We ran r2SCAN+rVV10, harmonic on rhombohedral In<sub>3</sub>Se<sub>4</sub> (R-3m) and found that its lowest Γ-point optical phonon frequency (r2SCAN, negative if imaginary) is 33 cm⁻¹, its highest q = 0 phonon frequency from the analytic part of the r2SCAN dynamical matrix is 201 cm⁻¹, its r2SCAN minimum phonon frequency ω<sub>min</sub> over cell-doubling modes (< 0 if imaginary) is 13 cm⁻¹, its frequency of the leading phonon instability in r²SCAN (negative, 0 if no mode is unstable) is 0 cm⁻¹, its highest phonon frequency calculated with r2SCAN is 202 cm⁻¹ and its r2SCAN phonon frequency averaged over all modes is 119 cm⁻¹.
We ran r2SCAN meta-GGA on monoclinic CaFe<sub>2</sub>Ge<sub>2</sub> (C2/m) and found that its log-log slope of magnetic moment versus volume is 0.83 and its hydrostatic bulk modulus is 81.4 GPa.